{"formula": "cubic Pt(100)/orthorhombic ZrGe2(010), coincidence cell 3", "xc": "r2SCAN+rVV10", "work per unit area to separate the interface into two free surfaces [J/m^2]": 4.52, "shortest nearest-neighbor distance across the interface [angstrom]": 2.48, "contact potential difference Φ(Pt) − Φ(ZrGe2) [eV]": 2.11}
{"formula": "Li3SrNiBi5", "sg": "P4/nmm", "xc": "r2SCAN+rVV10", "ρ_calc [g/cc]": 7.76, "E_compound − E_competing phases [meV atom⁻¹]": 145, "cohesive energy [eV atom⁻¹]": 2.77, "Fermi-level density of states [per eV per atom]": 0.38}
{"formula": "1T-SnSe2", "sg": "P-3m1, #164", "case": "Ga_Sn center, at the chemical potential limit most favorable to the defect", "xc": "r2SCAN+rVV10 with HSE06 band edges", "defect formation energy at the valence band maximum (q = +1) [eV]": 0.86, "defect formation energy at the valence band maximum (q = 0) [eV]": 1.12, "defect formation energy at the valence band maximum (q = -1) [eV]": 1.64}
{"formula": "C4H4O2", "sg": "P21, #4", "xc": "r2SCAN+rVV10", "H–O nearest-neighbor distance [angstrom]": 1.01, "C–H nearest-neighbor distance [angstrom]": 1.09, "C–C nearest-neighbor distance [angstrom]": 1.21, "C–O nearest-neighbor distance [angstrom]": 1.23}
{"formula": "monoclinic BaBiO3", "sg": "C2/m, #12", "case": "(20-1)-oriented surface, terminated by a half-occupied layer of Bi over 2 O", "xc": "r2SCAN meta-GGA", "outward displacement of the outermost Bi atoms relative to the slab centre [angstrom]": -0.22}
{"formula": "HgTe", "sg": "F-43m, #216", "xc": "r2SCAN + SOC", "remark": "The undoped crystal's own electrons and holes change the coefficient by 10 μV/K or more up to 10¹⁹ per cm³ at 300 K, up to 10¹⁹ at 600 K and up to 10²⁰ at 900 K, and the second set's often at heavier doping and lower temperature too. Those values, of which some even have their sign reversed, hang on the gap, and on giving electrons and holes the same relaxation time. r2SCAN can close a real gap. HSE06 gives these bands no gap", "intrinsic carrier density at 300 K [cm⁻³]": 2.4e+18, "intrinsic carrier density at 600 K [cm⁻³]": 7.3e+18, "intrinsic carrier density at 900 K [cm⁻³]": 1.5e+19}
{"formula": "Mg2AgAl3", "sg": "R-3m", "xc": "r2SCAN meta-GGA", "compression modulus [GPa]": 74}
{"formula": "ScNiGa5", "sg": "P4/mmm, #123", "xc": "r2SCAN meta-GGA", "ρ(300 K) [μΩ-cm]": 14.1}